{"compound": "CaNbSbO6", "space_group": "Cm", "method": "GGA-PBEsol", "static dielectric constant": 13.8}
{"compound": "Ba1 Gd1 Li1 O3", "space_group": "Cmcm", "method": "r²SCAN", "electron effective mass [m_e]": 0.61}
{"compound": "ordered Al0.5In0.5Ni", "space_group": "P6_3/mmc", "method": "GGA-PBEsol", "calculated band gap [eV]": 0.00}
{"compound": "Hg1 N1 O2", "space_group": "P2_1/c", "method": "r²SCAN+rVV10", "electron effective mass [m_e]": 2.30}
{"compound": "Si1 Tc1", "space_group": "P2_13", "method": "r²SCAN", "superconducting temperature at other mu star (0.10) [K]": 4.4, "superconducting temperature at other mu star (0.16) [K]": 1.7}
{"compound": "Ca2 F8 Si1", "space_group": "C2/m", "system": "at 300 kelvin", "method": "r²SCAN", "lattice thermal conductivity (a) [W/(m K)]": 3.7, "lattice thermal conductivity (b) [W/(m K)]": 3.4, "lattice thermal conductivity (c) [W/(m K)]": 5.0}
{"compound": "As3 Cs1 O12 Zr2", "space_group": "R-3c", "system": "at 300 kelvin", "method": "r²SCAN", "frequency below which heat is carried in 100 nm grains (50%) [cm-1]": 81}
{"compound": "Li1 Na3 Ni1 O6 Ru1", "space_group": "C2", "method": "r²SCAN+U", "energy above hull [meV/atom]": 12, "density [g/cm³]": 4.50}
{"compound": "Zn3WN4", "space_group": "Pmn21", "system": "electrons", "method": "r²SCAN+SOC", "Seebeck coefficient at 600 K (doping 1e+18 per cm³) [μV/K]": -763, "Seebeck coefficient at 600 K (doping 1e+19 per cm³) [μV/K]": -565, "Seebeck coefficient at 600 K (doping 1e+20 per cm³) [μV/K]": -369, "Seebeck coefficient at 600 K (doping 1e+21 per cm³) [μV/K]": -185}
{"compound": "F2 H5 N1", "space_group": "Pmna", "method": "r²SCAN+SOC", "valence spin splitting [meV]": 0.00, "valence spin splitting coefficient α [eV Å]": 0.00, "conduction spin splitting [meV]": 0.00, "conduction spin splitting coefficient α [eV Å]": 0.00}
{"compound": "Au2 Co1 Sn1", "space_group": "P4/mmm", "method": "GGA-PBEsol", "lowest optical phonon at the zone centre (negative if imaginary) [cm⁻¹]": 46.68}
{"compound": "Cd2 Hg2 Te7 Zn3", "space_group": "R3m", "method": "r²SCAN", "volume [Å³/atom]": 32.4}